{"compound": "zinc-blende GaAs", "space_group": "F-43m", "system": "+1.5% biaxial strain in the (111) plane", "method": "GFN1-xTB (tight binding)", "energy relative to the unstrained cell [meV/atom]": 3.728, "mean in-plane stress, positive in tension [GPa]": 1.641}
{"compound": "NbLuSe6", "space_group": "Pm", "method": "PBE+D3(BJ)", "energy of formation [eV/atom]": -0.86}
{"compound": "strontium pyrotantalate", "space_group": "Cmc2_1", "method": "r²SCAN", "electronic permittivity": 4.12, "lowest optical vibration at Γ [cm⁻¹]": 22, "highest vibration at Γ, with the longitudinal shift [cm⁻¹]": 879, "mean frequency of the polar vibrations [cm⁻¹]": 32}
{"compound": "Al3CuPt", "space_group": "P3m1", "system": "with the lattice vectors of NiCuAl3", "method": "LDA", "density of states within about 0.2 eV of the Fermi level [states/eV per atom]": 0.194}
{"compound": "ruthenium monosilicide", "space_group": "P6_3/mmc", "method": "PET-OMAD-S (machine-learned potential)", "volume [Å³/atom]": 13.9}
{"compound": "chalcopyrite CuBSe2", "space_group": "I-42d", "system": "temperature: 600, doping: 20", "method": "r²SCAN", "conductivity mass with 10²⁰ electrons per cm³ at 600 K [mₑ]": 0.49, "complexity factor with 10²⁰ electrons per cm³ at 600 K": 2.5, "peak power factor with electrons at 600 K for 10 fs along the best axis [μW/(cm K²)]": 49.3, "conductivity mass with 10²⁰ holes per cm³ at 600 K [mₑ]": 0.77, "complexity factor with 10²⁰ holes per cm³ at 600 K": 2.1, "peak power factor with holes at 600 K for 10 fs along the best axis [μW/(cm K²)]": 40.1}
{"compound": "Rh4Ti3Zr", "space_group": "Cmmm", "method": "r²SCAN", "energy of formation [eV/atom]": -0.81}
{"compound": "CaRhP", "space_group": "Pnma", "method": "r²SCAN", "net moment [μB/atom]": 0.00}